At the r2SCAN level, wurtzite InP shows a unit-cell volume (4 atoms) of 102.6 Å³. At the HSE06 level, AuCu3-type LuPt3 shows a cell volume V of 66.48 Å³ and a number of atoms in the cell of 4. According to MACE-MPA-0+D3(BJ) (machine-learned potential), CaLa2ZrO6 (R3) has a cell volume (hexagonal axes) of 454.4 Å³ and a number of formula units Z of 3. According to r2SCAN, rhombohedral GaIn12Mg6 (R-3, no. 148) has a cell volume (hexagonal axes, Z = 3) of 1379 Å³ and a volume per atom of 24.19 Å³. At the PBE level, trigonal Al2InN3 (P3m1, no. 156) shows a unit-cell volume (Z = 1) of 74.22 Å³. At the rev-vdW-DF2 level, rhombohedral S3Se3SnTiZr (R3, no. 146) shows a conventional cell volume (hexagonal axes, Z = 3) of 630.3 Å³ and a volume per atom of 23.35 Å³. According to r²SCAN+rVV10, tetragonal PbSe2 (I4/mcm, no. 140) has a unit cell volume (12 atoms) of 319.4 Å³. At the r2SCAN level, NaBiF6 (R-3) shows a unit cell volume (hexagonal axes, Z = 3) of 375.4 Å³. According to r²SCAN+rVV10, monoclinic Ag2HgS2SnTe2 (C2, no. 5) has a conventional cell volume (Z = 2) of 451.0 Å³. At the PET-OMAD-S+D3(BJ) (machine-learned potential) level, GaInN2 (R-3m) shows a conventional cell volume (hexagonal axes) of 129.2 Å³ and a number of formula units Z of 3. According to TM, tetragonal Fe2PSiY (I4mm, no. 107) has a cell volume V of 139.2 Å³ and a number of formula units Z of 2. According to MACE-MPA-0 (machine-learned potential), orthorhombic HORb (Cmc21, no. 36) has a unit-cell volume (12 atoms) of 202.1 Å³.